Computed values

AlAs3Ga2 (space group R3)
functional: DFT-HSE06
calculated largest energy gap near the Fermi level: 1.559 eV
calculated ε(lowest unoccupied) − ε(highest occupied): 1.559 eV

Ca3FN3Si (space group C2/c)
functional: DFT-r2SCAN
calculated E_g: 2.97 eV

Ba3AlAs3 (space group Cmce), (001) surface, ending in Ba over 2 Ba, from the bulk band edges
functional: r²SCAN+rVV10
E_vac − E_CBM: 2.10 eV

Cl15NPa6 (space group Im-3m)
functional: r²SCAN+rVV10
volume per atom: 26.3 Å³ per atom

MnTa3B4 (space group Pmm2)
functional: PBEsol+DMFT
largest long-lived d-shell local moment in the paramagnetic state: 1.781 Bohr magnetons
maximum short-time (τ = 0) d-shell moment: 2.488 Bohr magnetons

Au2PbS4 (space group I41/a)
functional: DFT-r2SCAN
electron DOS effective mass: 0.91 m0
electron effective density of states (Nc) at room temperature: 2.2e+19 per cm³
ΔE to next CB: 1.05 eV
m_h: 1.3 m0
effective hole mass for density of states calculations: 4.9 m0
valence band effective density of states N_v at room temperature: 2.7e+20 per cm³

CdCoRhTa (space group I-4m2)
functional: DFT-PBEsol
near-Fermi-level density of states (DOS, window half-width ≈ 0.2 eV): 0.420 states/eV per atom
avg. Fermi velocity v_F: 4.672 10⁵ m/s

Fe2MgSc6 (space group Immm)
functional: DFT-r2SCAN
average Bader volume of Sc: 16.7 Å³
average Bader volume of Mg: 30.3 Å³
average Bader volume of Fe: 30.5 Å³

Al8Hf3Nb (space group R3m), (01-12) surface, terminated by HfNb over 2 Al
functional: DFT-r2SCAN
work function: 3.71 eV

Al6PAs4Sb (space group P3m1)
functional: DFT-PBEsol
lowest zone-centre optic mode frequency (negative when imaginary): 37.86 cm-1
κ_l,avg (300 K): 26.73 W m⁻¹ K⁻¹
κ_L perpendicular to c at room temperature: 32.46 W m⁻¹ K⁻¹
directionally averaged lattice thermal conductivity at room temperature without isotope scattering: 26.88 W m⁻¹ K⁻¹

RbSSe2Sn (space group P-1)
functional: r²SCAN+rVV10
effective mass of electrons at an angle of 19° to the normal of the ab plane: 0.28 m0
electron effective mass m* along a direction tilted 11° from the reciprocal axis b*: 0.98 m0
electron effective mass at 12° from the a axis: 1.2 m0

Ga4HgSb4Te (space group R3m), Ga_Hg defect, in the growth that favours it most
functional: r²SCAN+rVV10 with HSE06 band edges
ΔH_f (E_F = E_VBM + E_g/2): 0.07 eV

Ba3CdTa2O9 (space group P-3m1), Cd on Ba's site, site 1a at 0 0 0
functional: r²SCAN with HSE06 band edges
unpaired electron count at charge +2: 0.00
unpaired electron count at charge 0: 0.00
unpaired electron count at charge -1: 1
unpaired electron count at charge -2: 0.00

V5Fe6Al (space group Immm)
functional: DFT-r2SCAN
volume per atom: 12.5 Å³ per atom

double perovskite Sr2AlTaO6 (space group Fm-3m), +1.2% uniaxial strain along [001]
functional: DFT-HSE06
calculated minimum direct band gap: 5.213 eV
energy difference ΔE with respect to the unstrained lattice: 1.265 meV/atom
applied uniaxial stress (σ > 0 for tension): 2.815 GPa

Pd6RuTa2 (space group C2/m)
functional: DFT-r2SCAN
ħω_p: 3.47 eV
Fermi-surface rms average of v_F: 3.10 ×10⁵ m/s
electrical resistivity times electron MFP: 14.2 ×10⁻¹⁶ Ω m²
lowest plasma frequency ω_p: 3.09 eV
highest plasma frequency ω_p in any direction: 3.65 eV
ρ_0λ along the best axis: 12.8 ×10⁻¹⁶ Ω m²

Al2IrMo3Ta2 (space group P4mm)
functional: DFT-PBEsol
remark: without LO-TO splitting
ω_max(Γ): 341 cm-1

As4BaCs4O12Sr3 (space group P1)
functional: DD-r²SCANH with spin-orbit coupling
DD-r2SCANH minimum direct gap minus fundamental gap: 0.08 eV

Li4MnFe3O8 (space group C2/m)
functional: r²SCAN+U
E above hull: 33 meV/atom
mass density: 4.29 g/cm³

CGaMn2 (space group R3m)
functional: DFT-r2SCAN
imaginary part of the dielectric constant due to interband transitions at 3 eV: 17
imaginary part of the dielectric constant due to interband transitions at 5 eV: 14

Ba11Ir4O24 (space group I41/a), 193Ir Mössbauer spectrum
functional: DFT-r2SCAN
mean IS (vs. metallic Ir): 1.30 mm/s

Ag2Cl4CsTl (space group I222)
functional: r²SCAN+rVV10
effective mass of electrons: 1.20 m0

Cu4Ga3Zn (space group R-3m), on the lattice of Co4ZnGa3
functional: DFT-PBEsol
calculated E_g: 0.00 eV

C4Ca3Co (space group C2/m), +1% biaxial strain in the (100) plane, other dimensions held
functional: DFT-PBEsol
remark: without LO-TO splitting
ω_max(Γ): 1618 cm-1

Hf4MoPd3 (space group P4/mmm)
functional: DFT-r2SCAN
elastic constant C11: 207 GPa
elastic constant C12: 134 GPa
elastic constant C13: 141 GPa
elastic constant C33: 199 GPa
elastic constant C44: 46.5 GPa
elastic constant C66: 48.6 GPa

BrO2Rb2 (space group C2/m)
functional: r²SCAN+rVV10
bulk modulus B: 19 GPa

In2KO2Tl (space group Cm), at 4 GPa
functional: DFT-r2SCAN
longest Tl bond length in the first coordination shell: 3.663 Å
ΔV/V: -11.35 %

AgCoF6Fr2 (space group Immm)
functional: r²SCAN+U
E above hull: 0.0 meV/atom
mass density: 6.84 g/cm³
spin-orbit-corrected formation energy per atom: -2.352 eV per atom

O6S2Sn (space group P21/c), Cu_i defect
functional: r²SCAN with HSE06 band edges
unpaired electron count at charge +2: 1
unpaired electron count at charge +1: 0.00
unpaired electron count at charge 0: 1
unpaired electron count at charge -1: 0.00

BeCdP4Si2 (space group I-4), P_Si defect, site 2d at 0 0.5 0.75, in the growth that favours it most
functional: r²SCAN with HSE06 band edges
remark: further charges may be stable
ΔH_f (E_F = E_VBM + E_g/2): 0.62 eV

InGaAs2(001) contacted by Cu
functional: r²SCAN with HSE06 band edges
remark: this method failed a lab check: a barrier's change between two contacts on one III–V crystal; this method failed a lab check: a barrier's change between two nitrides or other such compounds on Si or Ge
barrier height Φ_Bn: 0.0638 eV
barrier height Φ_Bp: 0.455 eV

trigonal GeSb4Te7
functional: r²SCAN+rVV10
pressure coefficient dω/dp of the highest optical phonon: 2.3 cm-1/GPa
mode Grüneisen parameter γ of the highest optical phonon: 0.40
minimum mode Grüneisen parameter γ_min (ω ≥ 50 cm-1): 0.1
bulk modulus of elasticity: 31 GPa